Computed values

compound	symmetry	system	theory	remark	result	measured
AsOYZn	R-3m	(11-20) slab, 3.9 Å thick film	DFT (r2SCAN)	-	surface electron affinity χ 2.96 eV	-
MnPt3O8	-	Sb substituting for Pt in a sheet, 1 in 9	HISS	doubtful: the cell may not be fully relaxed	electron affinity χ 6.67 eV	-
Cu2In2STe3	C2	(110) slab, top layer Te, then In, from the bulk band edges	r2SCAN+rVV10	-	surface electron affinity χ 4.48 eV	-
Cl2PtS2	C2/m	free-standing 2D crystal, thickness of 3 layers	TASK	-	surface electron affinity χ 6.27 eV	-
Ge5Se4Te	C2/m	(31-2) slab, top layer Ge5Se4Te, then Ge5Se4Te, from the bulk band edges	hybrid DFT (HSE06)	-	surface electron affinity χ 3.68 eV	-
C4H10N2O10Zn	C2/c	(001) slab, top layer 2 O, then O, N and Zn, from the bulk band edges	r2SCAN+rVV10	-	surface electron affinity χ 3.98 eV	-
Hf3Ni4Sb4	I-42m	(101) slab, top layer Sb, then Ni, from the bulk band edges	DFT (r2SCAN)	-	surface electron affinity χ 4.09 eV	-
Pt4S2Se3Te3	-	sheet	SCAN+rVV10	doubtful	electron affinity χ 4.11 eV	-
HfO3Sr	Cmcm	(010) slab, top layer O, then Hf2O2, from the bulk band edges	DFT (r2SCAN)	-	surface electron affinity χ 1.39 eV	-
KAuCl2	C2/m	(100) surface, 12.2 Å film	DFT-PBEsol	-	surface electron affinity χ 2.70 eV	-
Sb2Se3	P21/m	(10-1) slab, top layer Se, then SbSe2, from the bulk band edges	hybrid DFT (HSE06)	-	surface electron affinity χ 4.34 eV	Sb2Se3 (Pnma): surface electron affinity 4.15 eV
galena (PbS)	Fm-3m	(111) slab, top layer half a plane of Pb, then S, from the bulk band edges	r2SCAN+rVV10	-	surface electron affinity χ 3.27 eV	PbS (Fm-3m): surface electron affinity 4.6 eV (300 K)
As3In4P	Pmm2	(001) slab, top layer In, then 2 As, from the bulk band edges	r2SCAN+rVV10	-	surface electron affinity χ 4.61 eV	-
Ba3O5SSc2	P4/mmm	(112) slab, top layer Sc, then Ba, from the bulk band edges	hybrid DFT (HSE06)	-	surface electron affinity χ -0.57 eV	-
NTb	Fm-3m	(311) slab, top layer half a plane of Tb, then N, from the bulk band edges	hybrid DFT (HSE06)	4f levels left out	surface electron affinity χ 1.90 eV	-
Ba2In5P5	Pnma	(001) slab, top layer Ba2InP, then InP, In and P, from the bulk band edges	r2SCAN+rVV10	-	surface electron affinity χ 2.46 eV	-